Crystal & Space group & Theory & Result \\
\hline
Sc-Ru-Zn compound Sc$_{3}$RuZn$_{8}$ & R3m & r2SCAN & mean Bader basin volume (Sc) 11.7 Å³; mean Bader basin volume (Ru) 21.5 Å³; mean Bader basin volume (Zn) 16.1 Å³ \\
Mo(SO$_{4}$)$_{2}$ & P-1 & r²SCAN+U+rVV10 & mean Bader basin volume (Mo) 11.8 Å³; mean Bader basin volume (S) 3.6 Å³; mean Bader basin volume (O) 15.1 Å³ \\
LiBiGe$_{2}$O$_{6}$ & C2/c & r2SCAN & mean Bader basin volume (Li) 3.4 Å³; mean Bader basin volume (Bi) 18.1 Å³; mean Bader basin volume (Ge) 8.0 Å³; mean Bader basin volume (O) 16.6 Å³ \\
Gd$_{2}$Cu$_{2}$O$_{2}$TeSe & P4mm & r2SCAN & mean Bader basin volume (Gd) 15.7 Å³; mean Bader basin volume (Cu) 13.8 Å³; mean Bader basin volume (O) 12.7 Å³; mean Bader basin volume (Te) 32.5 Å³; mean Bader basin volume (Se) 25.7 Å³ \\
LiPa2PuS4 & P2/m & r2SCAN & mean Bader basin volume (Li) 3.8 Å³; mean Bader basin volume (Pa) 21.8 Å³; mean Bader basin volume (Pu) 20.1 Å³; mean Bader basin volume (S) 25.1 Å³ \\
Ti-Mn compound Ti$_{2}$Mn & I4/mmm & r2SCAN & mean Bader basin volume (Ti) 12.6 Å³; mean Bader basin volume (Mn) 19.0 Å³ \\
Sc4Ir2Ag & R-3m & r2SCAN & mean Bader basin volume (Sc) 11.5 Å³; mean Bader basin volume (Ir) 34.0 Å³; mean Bader basin volume (Ag) 21.3 Å³ \\
MgMnTaO6 & P42nm & r²SCAN+U & mean Bader basin volume (Mg) 4.6 Å³; mean Bader basin volume (Mn) 6.5 Å³; mean Bader basin volume (Ta) 9.0 Å³; mean Bader basin volume (O) 12.6 Å³ \\